Na₃Ca₃AlP₄ [No. 186]; r²SCAN; unit cell volume 510.2 Å³; number of atoms in the cell 22
Ta5Mn4Fe [P4/mmm]; r²SCAN; unit cell volume 141.4 Å³; number of formula units Z 1; volume per atom 14.14 Å³
TeAsCl [No. 12]; r2SCAN+D3(BJ); unit-cell volume 320.3 Å³; number of formula units Z 4
Ni₂PI [No. 187]; vdW-DF-cx; unit cell volume (4 atoms) 67.15 Å³
In₂Al₄N₃As₃ [No. 156]; N12; volume of the conventional unit cell 209.4 Å³; number of formula units Z 1
Ag8InGa7Se8S8 [P1]; r2SCANh; volume of the unit cell (32 atoms) 749.4 Å³
ThVO₄Br [No. 63]; r2SCAN+rVV10; conventional cell volume 499.8 Å³; number of formula units Z 4
WZrN2 [P63/mmc]; PET-OMat-S (machine-learned potential); conventional cell volume (Z = 2) 89.29 Å³
MgV₂Rh₃ [No. 123]; GGA-PBEsol; unit cell volume 82.71 Å³; number of atoms in the cell 6
V4GaC2 [Cmcm]; r²SCAN; volume of the conventional unit cell 313.3 Å³; number of atoms in the cell 28
Ta4Ru [I4/m]; r2SCAN+rVV10; unit cell volume 168.6 Å³; number of atoms in the cell 10
LiMgPdSn [No. 216]; PET-OMat-S (machine-learned potential); unit-cell volume 275.6 Å³; number of atoms in the cell 16